First-principles data

r2SCAN meta-GGA run on KAgNpS3 (Cmcm), at 300 K finished: median free path of the heat carriers = 21 nm, median group velocity of heat-carrying phonons = 2.0 km s⁻¹, median heat-carrier lifetime = 11 ps